Computed values

Crystal & Symmetry & Functional & Result \\
\hline
HfCo6Al5 & Cmmm & r2SCAN & resistivity–mean free path product along the worst axis 47.7 ×10⁻¹⁶ Ω m² \\
orthorhombic SrSn$_2$Se$_5$ & No. 56 & r2SCAN & calculated smallest direct band-gap energy E$_g$,dir 1.30 eV \\
rhombohedral Mn$_3$FeTe$_6$ & No. 146 & r2SCAN & log-log slope of magnetic moment versus volume 0.65; bulk modulus B 45.7 GPa \\
Cmcm ZrSi(010) on Fd-3m La2Hf2O7(110) & - & r2SCAN+rVV10 & shortest interfacial contact distance 2.04 Å; interfacial dipole 1.49 eV \\